Q: What does DFT-r2SCAN give for ZnMnGa4S8 (#81)?
A: The one-dimensional r.m.s. amplitude of vibration of zinc atoms at 298 K is 0.107 angstrom, the one-dimensional r.m.s. amplitude of vibration of manganese atoms at 298 K is 0.109 angstrom, the one-dimensional r.m.s. amplitude of vibration of gallium atoms at 298 K is 0.097 angstrom and the one-dimensional r.m.s. amplitude of vibration of sulfur atoms at 298 K is 0.099 angstrom.

Task: estimate the DFT-r2SCAN result for SrCa3Ge2 (#26).
Answer: one-dimensional r.m.s. amplitude of vibration of strontium atoms at 298 K 0.115 angstrom, one-dimensional r.m.s. amplitude of vibration of calcium atoms at 298 K 0.119 angstrom and one-dimensional r.m.s. amplitude of vibration of germanium atoms at 298 K 0.107 angstrom

Task: estimate the r2SCAN+rVV10 result for orthorhombic SiAs2 (#55).
Answer: one-dimensional r.m.s. amplitude of vibration of silicon atoms at 298 K 0.108 angstrom and one-dimensional r.m.s. amplitude of vibration of arsenic atoms at 298 K 0.111 angstrom

Task: estimate the DFT-r2SCAN result for Ba2WO5 (#62).
Answer: one-dimensional r.m.s. amplitude of vibration of barium atoms at 298 K 0.092 angstrom, one-dimensional r.m.s. amplitude of vibration of tungsten atoms at 298 K 0.069 angstrom and one-dimensional r.m.s. amplitude of vibration of oxygen atoms at 298 K 0.104 angstrom

Task: estimate the r2SCAN+rVV10 result for BaSrMgTe3 (Pnma).
Answer: one-dimensional r.m.s. amplitude of vibration of barium atoms at 298 K 0.116 angstrom, one-dimensional r.m.s. amplitude of vibration of strontium atoms at 298 K 0.128 angstrom, one-dimensional r.m.s. amplitude of vibration of magnesium atoms at 298 K 0.120 angstrom and one-dimensional r.m.s. amplitude of vibration of tellurium atoms at 298 K 0.115 angstrom

Q: What does r2SCAN+rVV10 give for LaAgTe2 (P21/c)?
A: The one-dimensional r.m.s. amplitude of vibration of silver atoms at 298 K is 0.138 angstrom, the one-dimensional r.m.s. amplitude of vibration of lanthanum atoms at 298 K is 0.106 angstrom and the one-dimensional r.m.s. amplitude of vibration of tellurium atoms at 298 K is 0.106 angstrom.

Task: estimate the DFT-r2SCAN result for MnAlGe (#62).
Answer: one-dimensional r.m.s. amplitude of vibration of manganese atoms at 298 K 0.078 angstrom, one-dimensional r.m.s. amplitude of vibration of aluminum atoms at 298 K 0.089 angstrom and one-dimensional r.m.s. amplitude of vibration of germanium atoms at 298 K 0.083 angstrom

Task: estimate the r2SCAN+rVV10 result for Y3Au3Bi4 (#220).
Answer: one-dimensional r.m.s. amplitude of vibration of yttrium atoms at 298 K 0.099 angstrom, one-dimensional r.m.s. amplitude of vibration of gold atoms at 298 K 0.102 angstrom and one-dimensional r.m.s. amplitude of vibration of bismuth atoms at 298 K 0.089 angstrom

Task: estimate the DFT-r2SCAN result for ZrFeSi (#62).
Answer: one-dimensional r.m.s. amplitude of vibration of zirconium atoms at 298 K 0.060 angstrom, one-dimensional r.m.s. amplitude of vibration of iron atoms at 298 K 0.068 angstrom and one-dimensional r.m.s. amplitude of vibration of silicon atoms at 298 K 0.067 angstrom

Q: What does r2SCAN+rVV10 give for SnSeS (P63mc)?
A: The one-dimensional r.m.s. amplitude of vibration of tin atoms at 298 K is 0.110 angstrom, the one-dimensional r.m.s. amplitude of vibration of selenium atoms at 298 K is 0.109 angstrom and the one-dimensional r.m.s. amplitude of vibration of sulfur atoms at 298 K is 0.108 angstrom.

Task: estimate the DFT-r2SCAN result for Cu3TaTeS3 (#160).
Answer: one-dimensional r.m.s. amplitude of vibration of copper atoms at 298 K 0.119 angstrom, one-dimensional r.m.s. amplitude of vibration of tantalum atoms at 298 K 0.078 angstrom, one-dimensional r.m.s. amplitude of vibration of tellurium atoms at 298 K 0.099 angstrom and one-dimensional r.m.s. amplitude of vibration of sulfur atoms at 298 K 0.098 angstrom

Task: estimate the DFT-r2SCAN result for CrAu4 (#87).
Answer: one-dimensional r.m.s. amplitude of vibration of chromium atoms at 298 K 0.092 angstrom and one-dimensional r.m.s. amplitude of vibration of gold atoms at 298 K 0.092 angstrom